Calculated properties

At the r²SCAN level, Ir4Zn5 (I4/mmm) shows an E_form of -0.2 eV atom⁻¹.

At the r2SCAN+D3(BJ) level, W3MoS3Se5 (P3m1) (+1% biaxial strain in the (0001) plane) shows a calculated Eg of 0.5 eV.

At the r2SCAN+rVV10 level, C12H8N2O5 (C2/c) shows a shortest C–H distance of 1.08 Å, a shortest O–N distance of 1.23 Å, a shortest C–O distance of 1.37 Å and a NN C–C separation of 1.38 Å.

At the HSE06 level, Sn replacing In in Hf5NbIn2 (C2/m) (1 in 8) (remark: doubtful: it includes the strain energy of another functional's geometry) shows a substitution energy of -0.1 eV.

At the r2SCAN+rVV10 with HSE06 band edges level, Cmc21 Al4CO4(010) on P42/mnm SnO2(101) shows an Ev(film) - Ev(substrate) of 0.461 eV and an Ec(film) - Ec(substrate) of 2.82 eV.

According to r²SCAN, Hf2CoIn (P4/mmm) (spins alternating (001) planes) has a near-Fermi-level density of states (DOS, window half-width ≈ 0.4 eV) of 0.715 states/eV per atom and a maximum local spin moment of 1.225 Bohr magnetons.

At the r2SCAN+rVV10 level, Cs3BaPb2Br9 (P-3m1) shows an energy offset between the first and second valence bands of 0.96 eV.

At the HSE06 level, Ba32Y15AgO48F16 (Cm) shows a calculated Eg of 2.0 eV.

At the r²SCAN level, Mg4As3 (I-43d) shows a real part of the dielectric function at 633 nm of 7.3 and an imaginary dielectric function ε2(633 nm) of 2.5.

At the r2SCAN with HSE06 band edges level, a missing O atom in PtP2O6 (Pmna) (site 8i at 0.11 0.26 0.83) (remark: further charges may be stable) shows a (0/−1) thermodynamic transition level above the valence band edge of 3.15 eV, a (0/−1) thermodynamic transition level below the conduction band edge of 1.24 eV, a (−1/−2) thermodynamic transition level above the valence band edge of 3.85 eV and a (−1/−2) thermodynamic transition level below the conduction band edge of 0.54 eV.

According to r²SCAN, BeCdZn2Se4 (R3m) (on the lattice of BeCdZn2S4) has a mean nearest-neighbor separation of 2.283 Å and a ⟨dNN⟩ (Se site, 4-fold coordination) of 2.343 Å.

At the PBEsol level, Co2MnNiB2 (Fmm2) shows a softest optical mode frequency at q = 0 (negative if unstable) of 119.6 cm-1.

At the r2SCAN+rVV10 level, Ca3Rh2Bi3 (Cmcm) shows a ρ × λ (worst axis) of 36.3 ×10⁻¹⁶ Ω m².

At the HSE06 level, the (100) face of HfZrCoSi2 (I-4m2) (3.8 Å film) shows a near-Fermi-level density of states (DOS, window half-width ≈ 0.2 eV) of 0.218 states/eV per atom, a spin polarization near EF of 14.87 % and a maximum local spin moment of 1.635 Bohr magnetons.

According to GW (G0W0 from HSE06), Ca3BiP (Pm-3m) (start: HSE06) has a calculated Eg of 0.8 eV.

According to r²SCAN, Ba2SrGa2 (Immm) (remark: elastically unstable) has a C44 of -0.8 GPa, a C55 of 21.3 GPa and a C66 of 6.5 GPa.

At the PBEsol0 level, Ca2NH (Fd-3m) shows a calculated max. energy gap near EF of 3.104 eV and a calculated highest occupied to lowest unoccupied eigenvalue gap of 3.104 eV.

According to r²SCAN, a neutral missing O atom in tetragonal YOF (P4/nmm) (O-rich) has a ΔEf of 7.1 eV.

At the PBEsol level, TaFeIrZn (F-43m) (remark: without LO-TO splitting) shows a top zone-centre optical mode of 236 cm-1.

According to r²SCAN, La2NTeF (I-4m2) has an absolute value of the nuclear quadrupole coupling constant of nitrogen of 0.121 MHz, a max. NQR freq. (N) of 0.091 MHz, a Vzz at the Te nucleus of -0.038 ×10²¹ V/m², a η of the EFG at Te of 0.00, a Vzz at the F nucleus of 1.37 ×10²¹ V/m² and a η of the EFG at F of 0.00.

According to r2SCAN with HSE06 band edges, a missing Sr atom in ordered Sr0.5Ca1.5Ge (Pmc2_1) (in the growth that favours it most) (remark: further charges may be stable) has a formation energy E_f of the defect with charge +2 for a Fermi level at the top of the valence band of 2.42 eV, a formation energy E_f of the defect with charge +1 for a Fermi level at the top of the valence band of 2.13 eV and a formation energy E_f of the defect with charge -2 for a Fermi level at the top of the valence band of 2.29 eV.

At the r²SCAN level, Sc3Co2Al (P4/mmm) shows a C11 of 165 GPa, a C12 of 53.9 GPa, a C13 of 60.7 GPa, a C33 of 146 GPa, a C44 of 74.0 GPa and a C66 of 79.0 GPa.

According to r2SCAN+U, BiCrBO5 (C2/c) has a d(log moment)/d(log volume) of 0.38 and a modulus of hydrostatic compression of 175 GPa.

According to r²SCAN, Sr2CaPbTe4 (P2/m) (+0.5% uniaxial strain along [001]) has a cell length a of 8.052 Å, a lattice parameter b of 4.654 Å, a c of 8.128 Å, a density ρ of 5.394 g/cm^3, a mean nearest-neighbor separation of 3.270 Å and a minimum first-shell coordination distance d_min of Pb of 3.277 Å.

According to r2SCAN+rVV10, Cu2HgSnTe2S2 (C2) (at 300 K) has a frequency below which phonons contribute 50% of κL of 22 cm-1 and a frequency below which phonons contribute 90% of κL of 72 cm-1.

At the r²SCAN level, Y2Pd3AgSi4 (P-4m2) shows a perceptual lightness L* of 75, an a* value of 1, a CIELAB yellow-blue coordinate b* of 8 and a colour coordinate C* (CIELAB) of 8.

At the r²SCAN level, V2FeB2 (P4/mbm) shows a bulk modulus K of 262 GPa.

According to r2SCAN+U, Ba4NiFe3O12 (R-3m) has a d(log moment)/d(log volume) of 0.20 and a modulus of hydrostatic compression of 126 GPa.

According to r2SCAN+rVV10, C11H8F7N2O3PS (Pc) has a calculated Eg of 2.9 eV.

At the r²SCAN level, Ba3Pd9SbP2 (P-3m1) shows a ħω_p of 1.64 eV, a vF,rms of 1.98 ×10⁵ m/s, a product of resistivity and mean free path of 40.9 ×10⁻¹⁶ Ω m², a lowest Drude plasma frequency of 1.33 eV, a maximum Drude plasma frequency of 1.77 eV and a resistivity × MFP along the best axis of 36.9 ×10⁻¹⁶ Ω m².

According to r²SCAN, V3AgS6 (R-3) has a near-Fermi-level density of states (DOS, window half-width ≈ 0.2 eV) of 0.681 states/eV per atom.

At the r2SCAN+rVV10 level, RbAuSiS3 (C2/m) shows an E_hull of 15 meV/atom, an atomisation energy per atom of 4.00 eV atom⁻¹, a density ρ of 4.19 g/cm^3 and a formation enthalpy with spin-orbit coupling of -0.879 eV atom⁻¹.